Task: estimate the r2SCAN result for Zr-N-W glass (40 at.% N and 10 at.% W, balance Zr) (remark: a learned potential made the glass; some cells are partly ordered).
Answer: Fermi-level density of states 0.42 per eV per atom and γ_bare 1.18 ×10⁻⁴ k_B/K per atom

Q: What does r2SCAN give for non-crystalline Ni₀.₆₃Si₀.₂B₀.₁₇ (remark: a learned potential made the glass)?
A: The Fermi-level density of states is 0.41 per eV per atom and the γ_bare is 1.17 ×10⁻⁴ k_B/K per atom.